DFT results

| crystal | space group | theory | remark | result |
|---|---|---|---|---|
| In3AlAs3Bi | R3m, no. 160 | HISS | - | volume of the conventional unit cell (hexagonal axes, 24 atoms) 688.4 Å³ |
| K2NaAlAs2 | Ibam, no. 72 | r2SCAN+rVV10 | - | volume of the conventional unit cell (Z = 4) 638.6 Å³ |
| SrScAs | I4/mmm | MACE-MPA-0 (machine-learned potential) | - | volume of the conventional unit cell 319.1 Å³; number of formula units Z 4 |
| RuPtGeSi | Pmn21 | r²SCAN | - | volume of the conventional unit cell (Z = 2) 118.5 Å³ |
| Co3PtN | P-4m2, no. 115 | GGA-PBEsol | not the ground state | volume of the conventional unit cell (Z = 1) 52.20 Å³ |
| Zn4Hg3Se3Te4 | R3m, no. 160 | SG4 | - | volume of the conventional unit cell (hexagonal axes) 1184 Å³; number of atoms in the cell 42; volume per atom 28.19 Å³ |
| GeSi3 | R3m, no. 160 | r²SCAN | - | volume of the conventional unit cell (hexagonal axes, 12 atoms) 248.3 Å³ |
| Au6Si | R-3m, no. 166 | r²SCAN | - | volume of the conventional unit cell (hexagonal axes, Z = 3) 364.4 Å³ |
| ZnIn2At4 | P21 | r2SCAN+rVV10 | - | volume of the conventional unit cell 563.1 Å³; number of atoms in the cell 14 |
| Al3Ta3N8 | Pm, no. 6 | MACE-MPA-0 (machine-learned potential) | - | volume of the conventional unit cell 186.1 Å³; number of formula units Z 1 |
| K3Au3Bi2 | Pmmn, no. 59 | r2SCAN+rVV10 | - | volume of the conventional unit cell (Z = 2) 531.8 Å³ |
| Zr2As | P4/nmm | HSE | - | volume of the conventional unit cell 117.4 Å³; number of atoms in the cell 6 |
| BeSiSb2 | I-42d, no. 122 | DFT-LDA | - | volume of the conventional unit cell 376.2 Å³; number of atoms in the cell 16 |
| ZnIr | Pm-3m, no. 221 | r²SCAN | - | volume of the conventional unit cell 27.17 Å³; number of formula units Z 1; volume per atom 13.58 Å³ |
| BaSr3Mg2As2P2 | Cm, no. 8 | r²SCAN | - | volume of the conventional unit cell (20 atoms) 578.2 Å³ |
| Ga3B2As5 | Imm2 | BEEF-vdW | - | volume of the conventional unit cell 392.6 Å³; number of formula units Z 2; volume per atom 19.63 Å³ |
| α-PbO | - | PBEsol+D3 | - | volume of the conventional unit cell (4 atoms) 75.81 Å³; volume per atom 18.95 Å³ |
| K4Ce3DyS8 | R-3m, no. 166 | r2SCAN+rVV10 | - | volume of the conventional unit cell (hexagonal axes, 48 atoms) 1311 Å³ |
| MoPt2Ag | P4/mmm, no. 123 | MACE-MPA-0 (machine-learned potential) | - | volume of the conventional unit cell (Z = 1) 64.50 Å³ |
| Nd8Cr7OsO24 | P-1, no. 2 | r2SCAN+U | - | volume of the conventional unit cell 467.6 Å³; number of atoms in the cell 40 |
| cubic BAs | F-43m | PET-MAD-S 1.6 (machine-learned potential) | - | volume of the conventional unit cell (Z = 4) 109.5 Å³; volume per atom 13.69 Å³ |
| Li2IrGa | F-43m, no. 216 | optB86b-vdW | - | volume of the conventional unit cell (16 atoms) 212.5 Å³ |
| Mg2NF | Fd-3m, no. 227 | PET-MAD-S 1.6 (machine-learned potential) | - | volume of the conventional unit cell 698.8 Å³; number of atoms in the cell 64 |
| LaWBO6 | P2_1, no. 4 | r2SCAN+U | - | volume of the conventional unit cell 230.8 Å³; number of formula units Z 2; volume per atom 12.82 Å³ |
| AlW3 | Immm, no. 71 | EAM (force field) | - | volume of the conventional unit cell 132.0 Å³; number of formula units Z 2; volume per atom 16.51 Å³ |
| GdAg2 | I4/mmm, no. 139 | BLYP | - | volume of the conventional unit cell 143.6 Å³; number of atoms in the cell 6 |
| ZrMo2O7 | C2/c, no. 15 | r2SCAN+rVV10 | - | volume of the conventional unit cell 476.4 Å³; number of formula units Z 4 |
| Co3NiSi2 | P-4m2, no. 115 | HSE | - | volume of the conventional unit cell (6 atoms) 69.96 Å³; volume per atom 11.66 Å³ |
| AlGa2P3Ge3S3 | P31m, no. 157 | PET-OMat-S+D3(BJ) (machine-learned potential) | - | volume of the conventional unit cell 253.4 Å³; number of formula units Z 1 |
| K2Tl2MnO6 | C2/m | r²SCAN | - | volume of the conventional unit cell 338.6 Å³; number of formula units Z 2 |
| Ca2AgGaTe4 | I-42m, no. 121 | GGA-PBEsol | - | volume of the conventional unit cell (16 atoms) 576.8 Å³ |
| La2NbO5 | P42/m | r²SCAN | - | volume of the conventional unit cell (32 atoms) 500.5 Å³ |